First-principles data

When Ta₂PdS₅ (Cmcm) is calculated with r²SCAN+rVV10, the mean atomic volume is 20.6 Å^3/atom. We ran DFT (r2SCAN) on Hf₆ZnIn (P4/mmm) and found that its Fermi-level DOS including spin-orbit effects is 0.84 per eV per atom. We ran DFT (r2SCAN) on ScCoNi2Ga4 (R-3m) and found that its CIE 1976 lightness is 75, its a* is 1, its yellowness (b*) is 3 and its C*ab is 3. When AcFeCoSi₂ (I4̄m2) is calculated with hybrid DFT (HSE06), the calculated Eg is 0.00 eV. We ran optB88-vdW on LiAuTe (F4̄3m) and found that its lowest optical phonon frequency at Γ (imaginary shown as negative) is 92.36 cm-1. We ran DFT (r2SCAN) on ZrPdSi (Pnma) and found that its number of electrons in occupied 4d states per Zr atom is 3.1, its occupied Zr 4d band centre relative to EF is -2.36 eV, its number of electrons in occupied 4d states per Pd atom is 9.2, its occupied Pd 4d band centre relative to EF is -4.04 eV, its number of electrons in occupied 3p states per Si atom is 3.1 and its occupied Si 3p band centre relative to EF is -3.31 eV. We ran DFT (r2SCAN) on the S_O-Y_Hf associate in monoclinic HfO₂ (P2₁/c) (remark: the host may rearrange around S_O–Y_Hf(+5); S_O–Y_Hf(+5) may not be converged; a level of S_O–Y_Hf may be missing) and found that its metastable (4+/5+) level relative to the valence band maximum is 1.08 eV. When ZnGa₂Te₂Se₂ (P1) is calculated with r²SCAN+rVV10, the 11 component of the elastic stiffness tensor in Voigt notation is 60.4 GPa, the 12 component of the elastic stiffness tensor in Voigt notation is 29.4 GPa, the 13 component of the elastic stiffness tensor in Voigt notation is 33.2 GPa, the 22 component of the elastic stiffness tensor in Voigt notation is 62.3 GPa, the 23 component of the elastic stiffness tensor in Voigt notation is 32.1 GPa and the 33 component of the elastic stiffness tensor in Voigt notation is 65.6 GPa. We ran DFT (r2SCAN) on CaNi4Si2 (P42/mnm) and found that its resistivity × MFP, worst axis is 25.9 ×10⁻¹⁶ Ω m². We ran DFT (r2SCAN) on Pd₆GaSb (P4/mmm) and found that its ΔEf is -0.44 eV/atom. When K₃Ag₂MnCl₉ (P3̄m1) is calculated with r²SCAN+U+rVV10, the DOS(EF) is 0.30 per eV per atom. When Lu₂Si₂O₇ (P2₁/c) (temp. 600 K) is calculated with DFT (r2SCAN), the cubic force at classical thermal amplitudes (% of harmonic) is 19, the 100 × τ_4ph⁻¹/τ_total⁻¹ for heat-carrying modes is 15 and the coherence contribution to lattice thermal conductivity in percent is 14. When C₁₇H₁₆N₄S (P1̄) is calculated with r²SCAN+rVV10, the mean atomic volume is 9.6 Å^3/atom. We ran Boltzmann equation in the hybrid HSE06 on Mg₁₆Cr₃S₁₉ (R3) (temperature: 300) (remark: without scattering by spins) and found that its directionally averaged HSE06 κL at room temperature is 4.42 W m⁻¹ K⁻¹, its lowest principal lattice thermal conductivity (LTC) at room temperature from an HSE06 phonon BTE calculation is 4.39 W m⁻¹ K⁻¹ and its κL anisotropy (max/min) at room temperature from the HSE06 phonon BTE is 1.02. We ran DFT (r2SCAN) on CaIn₆Sn₂ (P3̄m1) and found that its interband contribution to ε2 at 3 eV is 7.5 and its interband contribution to ε2 at 5 eV is 2.1. When PtP2O7 (P21/c) is calculated with DFT (r2SCAN), the rms displacement of O along the a axis at 298 K is 0.091 angstrom, the O rms displacement from equilibrium along b, ⟨u_b²⟩^(1/2), at 298 K is 0.086 angstrom and the √⟨u_c²⟩ of O at 298 K is 0.092 angstrom.